YPt$_{2}$Ga$_{3}$ [C2/m] / r2SCAN / energy above the hull (EAH): 38 meV/atom / cohesive energy (E$_{coh}$): 4.91 eV atom⁻¹ / DOS at E$_{F}$: 0.41 per eV per atom / bare Sommerfeld coefficient: 5.76 mJ/(mol K²) / mass per unit volume: 10.65 g/cc / formation energy E$_{f}$ calculated with spin–orbit coupling (SOC): -0.893 eV atom⁻¹
PrNiGe [Pnma] / r2SCAN / energy above the hull (EAH): 55 meV/atom / DOS at E$_{F}$: 0.90 per eV per atom / bare Sommerfeld coefficient: 6.33 mJ/(mol K²) / mass per unit volume: 7.77 g/cc
PdPtZn$_{6}$ [P4/mmm] / r2SCAN / energy above the hull (EAH): 32 meV/atom / cohesive energy (E$_{coh}$): 2.70 eV atom⁻¹ / DOS at E$_{F}$: 0.27 per eV per atom / bare Sommerfeld coefficient: 5.04 mJ/(mol K²) / mass per unit volume: 10.34 g/cc / formation energy E$_{f}$ calculated with spin–orbit coupling (SOC): -0.366 eV atom⁻¹
Sc$_{2}$Mg$_{3}$Ag$_{2}$ [C2/m] / r2SCAN / energy above the hull (EAH): 64 meV/atom / cohesive energy (E$_{coh}$): 2.81 eV atom⁻¹ / DOS at E$_{F}$: 0.68 per eV per atom / bare Sommerfeld coefficient: 11.20 mJ/(mol K²) / mass per unit volume: 4.16 g/cc